Computed values

wurtzite gallium mononitride [#186], Al on the Ga site complexed with a Ga self-interstitial by r²SCAN (remark: the host may rearrange around Al_Ga–Ga_i(+1)) => metastable transition level above valence band (+2/+1) 1.49 eV
theta-aluminum(III) oxide, Si on the Al site by HSE06 => metastable transition level above valence band (+1/0) 6.24 eV, metastable transition level below conduction band (+1/0) 0.33 eV, metastable transition level above valence band (0/-1) 6.13 eV, metastable transition level below conduction band (0/-1) 0.44 eV